Computed values

formula & space group & theory & distance to the next valence band [eV] \\
\hline
CaTe2 & I4/mcm & r²SCAN+rVV10 & 1.21 \\
Bi₂MgO₆ (magnesium bismuthate) & P4₂/mnm, #136 & r²SCAN & 0.26 \\
C₆H₉O₉P₃ & P1̄, #2 & r²SCAN+rVV10 & 0.01 \\
K₂SnBr₄ & P2₁2₁2, #18 & r²SCAN+rVV10 & 0.41 \\
LiNd₅S₈ & I4̄, #82 & r²SCAN & 0.00 \\
C₁₆H₁₂N₂S₂ & P2₁/m, #11 & r²SCAN+rVV10 & 0.00 \\
C₁₃H₁₅IO₄ & P1, #1 & r²SCAN+rVV10 & 0.04 \\
TlBiSeCl₂ & Cmcm, #63 & r²SCAN+rVV10 & 0.30 \\
lorenzenite (Na₂Ti₂Si₂O₉) & - & r²SCAN & 0.00 \\
Rb₂AgLuF₆ & Fm3̄m, #225 & r²SCAN & 0.00 \\
Cs2MgCdBi2 & P-4m2 & r²SCAN+rVV10 & 0.00 \\
La₂GeS₅ & P2₁/c, #14 & r²SCAN+rVV10 & 0.14 \\